Computed values

* hcp Sn (space group P63/mmc): PBEsol unit cell volume 52.19 Å³, number of atoms in the cell 2
* LiInTe2 (space group Imma): PBEsol volume of the conventional unit cell (Z = 8) 837.8 Å³, volume per atom 26.18 Å³
* spinel cobaltosic oxide: r2SCAN+U unit cell volume (56 atoms) 528.6 Å³
* NbPb2ScO6 (space group P4/mmm, #123): PBEsol cell volume V 132.7 Å³, number of atoms in the cell 10
* Mg2SnGeP4 (space group I-4): PET-MAD-S 1.6 (machine-learned potential) volume of the conventional unit cell 378.6 Å³, number of atoms in the cell 16
* Hg2TlRbSb2 (space group P-3m1, #164): vdW-DF2 conventional cell volume (6 atoms) 238.2 Å³
* SnBeCTe (space group I212121, #24): r2SCAN conventional cell volume (16 atoms) 310.8 Å³
* Mg4NiGa (space group I4/mcm): r2SCAN unit-cell volume (24 atoms) 448.1 Å³, volume per atom 18.67 Å³